Simulation summary

1. MoO₃ in Pc: hybrid DFT (HSE06) clamped-ion dielectric permittivity ε(∞) 5.05, n 2.25, optical birefringence 0.532, normal-incidence reflectivity from ε_∞ 0.147, optical polarizability 6.89 Å³ per formula unit; vs observed: MoO3 (Pnma): electronic permittivity = 5.7, refractive index = 2.3